Simulation summary

formula  symmetry  theory  energy above hull (E<sub>hull</sub>) [meV per atom]  E<sub>coh</sub> [eV atom⁻¹]  total DOS at the Fermi energy [per eV per atom]  Sommerfeld parameter γ from the bare DOS at E<sub>F</sub> [mJ/(mol K²)]  volumetric mass density [g/cm³]  formation enthalpy with spin-orbit coupling [eV atom⁻¹]
Zn<sub>4</sub>IrRhGe<sub>2</sub>  P-6m2  r2SCAN  15  3.57  0.18  3.36  9.53  -0.291
Ni<sub>7</sub>MnSb<sub>2</sub>As<sub>2</sub>  I4/mmm  r2SCAN  95  4.06  0.48  13.6  7.85  -0.175